Calculations on CsCl-type RhSc (structure from r2SCAN relaxation) with RPA yield an energy of cohesion of 5.82 eV per atom.
With r²SCAN+rVV10, we obtain for BaNaP₃O₉ in P2₁2₁2₁ an energy of cohesion of 5.50 eV per atom.
Calculations on alpha-Cd₃As₂ in I4₁/acd with r²SCAN+rVV10 yield an energy of cohesion of 2.17 eV per atom.
With r2SCAN, we obtain for Mn₂SiO₄ in Pnma an energy of cohesion of 5.61 eV per atom.
Calculations on β-brass (ZnCu) with r2SCAN yield an energy of cohesion of 2.78 eV per atom.
Calculations on Ca₄GdO₁₀B₃ in Cm with r2SCAN yield an energy of cohesion of 6.49 eV per atom.
Calculations on Zn₃As₂ in P4₂/nmc with r²SCAN+rVV10 yield an energy of cohesion of 2.43 eV per atom.
Calculations on cotunnite-type ThS₂ with r²SCAN+rVV10 yield an energy of cohesion of 6.50 eV per atom. Experiment gives ThS2 (Pnma) a cohesive energy of 6.15 eV per atom (heats of formation).